Within r²SCAN, La5Pt6 (space group Cmmm) is found to have an energy of formation of -1.23 eV/atom.

Fe2C (space group Pnnm) was studied in r²SCAN, where its energy of formation equals 0.20 eV/atom. Experimentally, Fe2C (phase not stated) has a formation enthalpy of 20.6 kJ/mol (298 K).

Within r²SCAN, Sc2Au2GeSi (space group Pm) is found to have an energy of formation of -0.76 eV/atom.

Within r²SCAN, Ba2TbNbO6 (space group I4/m) is found to have an energy of formation of -3.39 eV/atom.

Within r²SCAN, Ca3Pt2Sn4 (space group C2/m) is found to have an energy of formation of -0.80 eV/atom.

TaNbMnFe (space group F-43m) was studied in r²SCAN, where its energy of formation equals 0.00 eV/atom.

Within r2SCAN+SOC, HfGe2 (space group Fddd) is found to have an energy of formation of -0.43 eV/atom.

CsAlTe2 (space group C2) was studied in LDA (remark: doubtful: it includes the strain energy of another functional's geometry), where its energy of formation equals -0.77 eV/atom.